DFT results

When Li4Ca3Si2N6 [C2/m] is calculated with an estimate of Ce³⁺'s light (r2SCAN+U ΔSCF and a learned potential's force constants), the estimated Ce³⁺ Stokes shift is 0.31 eV and the predicted full width at half maximum of each of the two Ce³⁺ emission sub-bands at 300 K is 235 meV.
We ran an estimate of Ce³⁺'s light (r2SCAN+U ΔSCF and a learned potential's force constants) on cubic yttrium oxyfluoride [F-43m] and found that its estimated Ce³⁺ Stokes shift is 0.14 eV and its predicted full width at half maximum of each of the two Ce³⁺ emission sub-bands at 300 K is 157 meV.